At the r2SCAN level, Ca2Pt3As in R-3m, No. 166 shows an interband contribution to ε2 at 0.5 eV of 103, an interband contribution to ε2 at 0.75 eV of 69, an interband contribution to ε2 at 1 eV of 44, an interband contribution to ε2 at 1.25 eV of 23, an interband contribution to ε2 at 1.5 eV of 15 and an interband contribution to ε2 at 2 eV of 12.